DFT results

[PBEsol] RhIrO4 (space group P21/c), wavelength: 633, thickness: 200: lowest of the three principal plasma energies = 3.14 eV, intermediate-to-maximum principal plasma frequency ratio = 0.93, reflectance R at λ = 633 nm = 25 %, plasmonic quality factor −ε1/ε2 at 633 nm = 0.00, L* value = 60, CIELAB a* = -3
[PBEsol against the same mixture] beta-Cu2P2O7 (space group C2/m), compare: mixture: formation energy with respect to competing phases (PBEsol) = -11 meV per atom
[HSE06] PN2H (space group Cc): calculated direct band gap = 6.63 eV
[phonons alone in PBEsol, at 300 K] AgO (space group P42/mmc): electron λ_mfp(300 K) = 2.3 nm
[r2SCAN] BaFeCu2As2 (space group Cmcm): V/N = 19.8 Å^3/atom
[r2SCAN] NbCoB2 (space group Pnma): maximum local moment m_max = 1.12 μ_B, magnetization = 0.00 T, magnitude of the spin polarisation of the Fermi-level density of states = 0.0 %, energy of the lowest non-ferromagnetic order relative to the ferromagnetic state = -18.3 meV per magnetic atom
[r2SCAN] LiN3 (space group C2/m): V/N = 10.7 Å^3/atom
[r2SCAN] EuPd3 (space group Pm-3m): ρ_calc = 10.92 g/cc
[r2SCAN] ordered In0.5Al0.5Sb0.5As0.5 (space group P3m1), Zn-for-In substitution (next to 3 As and 1 Sb), 1-in-9 replacement (remark: doubtful): energy of substitution = 0.02 eV
[MACE-MPA-0 (machine-learned potential)] CaCu5 (space group P6/mmm): V/N = 15.4 Å^3/atom
[PBE] GaAl3Sb4 (space group P3m1): calculated bandgap = 0.38 eV
[r2SCAN+U+rVV10] LiMoO2 (space group Fd-3m): V/N = 10.1 Å^3/atom